According to r²SCAN+rVV10, the cubic Ta (110)/tetragonal LuVO4 (110) interface has a shortest interfacial contact distance of 1.97 Å and a dipole-induced potential shift at the interface of -0.06 eV.
At the r²SCAN+rVV10 level, the cubic Ra (111)/rhombohedral Sb2Te2Se (0001) interface shows a shortest interfacial contact distance of 3.45 Å and a dipole-induced potential shift at the interface of -1.67 eV.
At the r²SCAN+rVV10 level, the hexagonal Zr (10-11)/cubic PbSe (100) interface shows a shortest interfacial contact distance of 2.63 Å and a dipole-induced potential shift at the interface of -0.539 eV.
According to r²SCAN+rVV10, the tetragonal WSi2 (001)/tetragonal AlInAs2 (100) [zincblende (110)] interface has a shortest interfacial contact distance of 2.34 Å and a dipole-induced potential shift at the interface of -0.07 eV.
At the r²SCAN+rVV10 level, the cubic Nb3Ge (110)/trigonal Ba3MgNb2O9 (11-20) interface shows a shortest interfacial contact distance of 2.07 Å and a dipole-induced potential shift at the interface of 0.73 eV.
At the r²SCAN+rVV10 level, the cubic Y2C3 (100)/tetragonal HfO2 (001) interface shows a shortest interfacial contact distance of 2.08 Å and a dipole-induced potential shift at the interface of -0.24 eV.
According to r²SCAN+rVV10, the cubic ErAs (100)/orthorhombic AlTaO4 (010) interface has a shortest interfacial contact distance of 2.35 Å and a dipole-induced potential shift at the interface of 0.51 eV.
According to r²SCAN+rVV10, I41/amd YSi2(001) on Pnma Sb2Se3(100) has a shortest interfacial contact distance of 2.32 Å and a dipole-induced potential shift at the interface of -0.34 eV.
At the r²SCAN+rVV10 level, the cubic FeNi3 (110)/orthorhombic CaPtO3 (110) interface shows a shortest interfacial contact distance of 1.82 Å and a dipole-induced potential shift at the interface of -1.15 eV.